First-principles data

crystal & symmetry & theory & remark & result \\
\hline
tetragonal Mn$_{2}$Rh$_{2}$Al intermetallic & I4/mmm, No. 139 & r2SCAN meta-GGA & - & total spin moment 0.00 μB/formula unit \\
cubic GeHf$_{3}$O$_{8}$ & P-43m, No. 215 & DFT (PBE) & - & total magnetic moment 0.00 μB per formula unit \\
Ir2Co4AlGa5 & I4/mmm & vdW-DF2 & another spin order may be lower & magnetic moment 1.16 μB per formula unit \\
orthorhombic BaAuSnBi intermetallic & Cmcm, No. 63 & r2SCAN meta-GGA & - & net magnetic moment 0.00 μB per formula unit \\
rhombohedral Ba$_{2}$Zr$_{7}$O$_{16}$ (barium zirconium oxide) & R-3, No. 148 & r2SCAN meta-GGA & - & net magnetisation 0.00 μB per formula unit \\
Gd2SCl4 & C2/c & HSE06 hybrid DFT & other calculations of this phase find no net moment & magnetic moment 14.0 μB/formula unit \\
hexagonal Sc$_{6}$ZnAs$_{2}$ (scandium zinc arsenide) & P-62m, No. 189 & r2SCAN meta-GGA & - & total magnetic moment 6.23 μB per formula unit \\
LiNbO3-type nickel(II) titanate & - & DFT (PBEsol) & - & magnetic moment 0.00 μB per formula unit \\
tetragonal TiV$_{2}$W$_{4}$Hg intermetallic & P4/nmm, No. 129 & r2SCAN meta-GGA & - & total magnetic moment 0.00 μB per formula unit \\
Rb2NaYF6 & I4/m & r2SCAN+rVV10 & - & magnetic moment per formula unit 0.00 μB \\
Mg2NCl & I-42d & r2SCAN meta-GGA & - & net moment per formula unit 0.00 μB \\
tetragonal Sc$_{3}$Co$_{2}$Pd intermetallic & P4/mmm, No. 123 & HSE06 hybrid DFT & - & total magnetic moment 0.87 μB/formula unit \\
hexagonal pentatitanium trisilicide & - & r2SCAN+rVV10 & - & magnetic moment per formula unit 0.00 μB \\
monoclinic ClCs$_{2}$O$_{2}$ & C2/m, No. 12 & r2SCAN+rVV10 & - & total spin moment per formula unit 1.0 μB \\
tetragonal Th$_{2}$TlH$_{4}$ (thorium thallium hydride) & I4/mcm, No. 140 & r2SCAN+rVV10 & - & total magnetic moment per formula unit 0.00 μB \\
orthorhombic Fe$_{4}$N (tetrairon nitride) & Cmce, No. 64 & DFT (PBEsol) & - & total spin moment 7.77 μB/formula unit \\
hexagonal MoCo intermetallic & P-6m2, No. 187 & r2SCAN meta-GGA & another spin order may be lower & net magnetisation 0.89 μB per formula unit \\
ThRu2Si & Cmcm & r2SCAN+rVV10 & - & total magnetic moment 0.00 μB per formula unit \\
orthorhombic Lu$_{4}$Mn$_{13}$C$_{4}$ (lutetium manganese carbide) & Cmmm, No. 65 & DFT (PBE) & another spin order may be lower & total spin moment 17.0 μB per formula unit \\
rhombohedral Y$_{3}$TiCo$_{8}$ intermetallic & R3m, No. 160 & DFT (PBEsol) & another spin order may be lower & magnetic moment 5.99 μB/formula unit \\
Zr3Sb & I-4 & r2SCAN+rVV10 & - & total spin moment per formula unit 0.00 μB \\
rhombohedral Pt$_{3}$Te$_{8}$ (platinum telluride) & R-3, No. 148 & r2SCAN+rVV10 & - & total spin moment per formula unit 0.00 μB \\
HgS & Pnma & r2SCAN+D4 & - & total spin moment 0.00 μB/formula unit \\
trigonal LiCaRuF$_{6}$ (lithium calcium ruthenium fluoride) & P-31c, No. 163 & r2SCAN meta-GGA & - & total spin moment 1.00 μB per formula unit \\
trigonal LiAl$_{2}$Te$_{4}$ (lithium aluminum telluride) & P-3m1, No. 164 & r2SCAN+rVV10 & - & total magnetic moment 0.00 μB per formula unit \\
tetragonal CuGaP$_{4}$Si$_{2}$ & I-4, No. 82 & r2SCAN+rVV10 & - & net magnetic moment 0.00 μB/formula unit \\
hexagonal CeNi$_{2}$Al$_{3}$ intermetallic & P6/mmm, No. 191 & BLYP & in its own antiferromagnetic order & total magnetic moment 0.00 μB per formula unit \\
orthorhombic VIrSi (vanadium iridium silicide) & Pnma, No. 62 & r2SCAN+rVV10 & - & total spin moment 0.00 μB per formula unit \\
orthorhombic CaLu$_{2}$O$_{4}$ (calcium lutetium oxide) & Pnma, No. 62 & r2SCAN+rVV10 & - & net magnetic moment 0.00 μB/formula unit \\
rhombohedral GeO$_{2}$V & R-3m, No. 166 & DFT (PBEsol) & - & total magnetic moment 0.00 μB per formula unit \\
orthorhombic ScFeOs intermetallic & Imma, No. 74 & r2SCAN meta-GGA & - & total magnetic moment per formula unit 2.41 μB \\
cubic Sc$_{2}$RuSi (scandium ruthenium silicide) & Fm-3m, No. 225 & DFT (PBEsol) & - & magnetic moment 0.00 μB/formula unit \\